At the r2SCAN shifted to the HSE06 gap level, sodium holmium scandium selenide (Na₄HoSc₃Se₈) (R3̄m, no. 166) shows a long-wavelength refractive index of 2.45, a high-frequency relative permittivity of 6.02, a n(589 nm) of 2.67, a double refraction at long wavelengths of 0.185, a birefringence at a wavelength of 589 nm of 0.283 and an energy at which direct absorption first reaches 1 per micrometre of 3.01 eV.
According to DFT (PBEsol), CuAgHgSnSe4 (I-4) has a transverse elastic wave velocity in the polycrystal of 1.608 km s⁻¹ and a ΘD (elastic) of 183.0 K.
According to DFT (r2SCAN), LiSr₃As₂H (Pnma, no. 62) (for T = 600 K) has an a-axis κph within one 100 nm crystallite of 1.1 W/m·K, a lattice thermal conductivity along the b axis within a single 100 nm grain of 1.3 W/m·K and a c-axis κph within one 100 nm crystallite of 0.77 W/m·K.
According to r2SCAN+U+rVV10 shifted to the HSE06 gap, Li₂Co(CO₃)₂·4H₂O (C2/c, no. 15) has an index of refraction for b-polarized light (589 nm) of 1.53, a refractive index n at 37° from [100] (λ = 589 nm) of 1.59 and a refractive index at 589 nm at 24° to the c axis of 1.65.
According to DFT (r2SCAN), Y2Al2Ge2C (I4/mmm) has an ε2^inter(0.5 eV) of 21, an ε2^inter(0.75 eV) of 21, an ε2^inter(1 eV) of 24, an ε2^inter(1.25 eV) of 23, an ε2^inter(1.5 eV) of 23 and an ε2^inter(2 eV) of 26.
According to DFT (r2SCAN), V12RhSi3 (Pmmm) has a 450 nm reflectance of 59 %, a 550 nm reflectance of 63 %, a 633 nm reflectance of 64 % and a 650 nm reflectance of 65 %.
At the PET-OMAD-S (machine-learned potential) level, the Hf-Ru-Cu compound Hf₂RuCu (Fm3̄m, no. 225) (ε_[110] = +0.8%, uniaxial) shows an elastic strain energy of 0.448 meV atom⁻¹ and a σ (uniaxial, tension positive) of 1.074 GPa.
According to r2SCAN with HSE06 band edges, the point defect V_O in NZP-type rubidium zirconium phosphate (36f (0.03, 0.2, 0.9), growth conditions giving the lowest defect formation energy) has a formation energy with the Fermi level at midgap of 1.54 eV.
At the DFT (r2SCAN) level, the Ta-Mn-Co compound TaMn₂Co₃ (Cmmm, no. 65) shows a PDOS(EF) of tantalum 5d orbitals per eV per atom of Ta of 0.43, a PDOS(EF) of manganese 3d orbitals per eV per atom of Mn of 0.19 and a PDOS(EF) of cobalt 3d orbitals per eV per atom of Co of 0.16.
According to DFT (r2SCAN), Ca5GeSi2 (I4/mcm) has an average QTAIM charge of Ca of 1.32 e, an average QTAIM charge of Ge of -2.64 e and an average QTAIM charge of Si of -1.97 e.
At the r2SCAN+rVV10 level, Sb₂Se (P3̄m1, no. 164) shows an average Bader volume of Sb of 28.8 Å3 and an average Bader volume of Se of 29.5 Å3.
At the r2SCAN+rVV10 level, Ce2H2BrCl3 (P3m1) shows a V/N of 22.6 Å^3/atom.
According to r2SCAN+U, SrCoOsO6 (P312) has a me* of 7.60 mₑ.
At the DFT (r2SCAN) level, Ni₇GeSb₂ (I4/mmm, no. 139) shows a Ge-site Vzz of -2.02 ×10²¹ V/m², a Ge quadrupolar asymmetry parameter ηQ of 0.00, a Ge quadrupolar coupling magnitude of 9.55 MHz, a Ge NQR frequency ν_NQR (highest line) of 1.59 MHz, a Sb-site Vzz of -10.7 ×10²¹ V/m² and a Sb quadrupolar asymmetry parameter ηQ of 0.00.
According to rVV10, GaBrI₂ (C2/m, no. 12) has a lowest optical phonon frequency at Γ (imaginary shown as negative) of 27.92 1/cm.
According to DFT (r2SCAN), ordered Ta₂W₀.₅Mo₂.₅ (P4/mmm, no. 123) has a nearest-neighbour W–Mo distance of 2.74 Å and a nearest-neighbour Ta–Mo distance of 2.77 Å.